Computed values

At the r²SCAN+rVV10 with HSE06 band edges level, CdS (111)A (F-43m) on top of MgO2H2 (0001) (P-3m1) shows a valence band offset of CdS with respect to MgO2H2 of 0.95 eV and a conduction band offset of CdS with respect to MgO2H2 of -3.48 eV. At the HSE level, AlInAs2 (001) (P-4m2) [zincblende (100)] on top of GaAs (100) (F-43m), coincidence cell 2 (remark: not checked against measurements) shows a valence band offset of AlInAs2 with respect to GaAs of -0.18 eV and a conduction band offset of AlInAs2 with respect to GaAs of -0.10 eV.